- Ru: PET-OMAD-S (machine-learned potential) volume of the unit cell (2 atoms) 26.62 Å³
- tetragonal K$_2$N$_3$I (P4/mbm, No. 127): SevenNet-l3i5 (machine-learned potential) volume of the unit cell 300.0 Å³, number of formula units Z 2, volume per atom 25.00 Å³
- WRu2Ir (Cmcm): HSE06 volume of the unit cell 223.1 Å³, number of formula units Z 4
- cubic Ag$_4$In$_7$Sn (P-43m, No. 215): LDA volume of the unit cell 274.7 Å³, number of formula units Z 1, volume per atom 22.89 Å³